[PET-OMat-S (machine-learned potential)] NiAg2 (space group I4/mmm): volume of the conventional unit cell = 91.80 Å³, number of atoms in the cell = 6
[PBEsol] Mo6PbS8 Chevrel phase: conventional cell volume (hexagonal axes, 45 atoms) = 818.8 Å³
[PET-OMat-S (machine-learned potential)] WRuNi2 (space group P4/mmm): unit-cell volume = 51.12 Å³, number of formula units Z = 1
[PET-OMAD-S (machine-learned potential)] SiIn (space group Fm-3m): unit cell volume = 171.8 Å³, number of formula units Z = 4
[HSE06+D3(BJ)] TaTi2S5Se (space group P3m1): unit-cell volume = 166.0 Å³, number of formula units Z = 1
[r2SCAN] Li3Nb4VO12 (space group P1): unit-cell volume = 213.6 Å³, number of formula units Z = 1
[EAM (force field)] TaCoNi2 (space group I4/mmm): cell volume = 96.18 Å³, number of formula units Z = 2
[HSE06+D3(BJ)] ordered In0.5Ga0.5SeI (space group P1): unit-cell volume = 187.3 Å³, number of atoms in the cell = 6
[MACE-MPA-0 (machine-learned potential)] Ge2ZrHfO6 (space group P4/mmm): unit cell volume = 141.2 Å³, number of formula units Z = 1
[LDA] V4As2CN (space group P-3m1): cell volume V (8 atoms) = 89.77 Å³
[PBEsol] TiSnS4 (space group Imma): conventional cell volume (Z = 4) = 507.6 Å³
[PBE] CoPtSi2Ge2 (space group R-3m): cell volume V (hexagonal axes, Z = 3) = 283.8 Å³, volume per atom = 15.77 Å³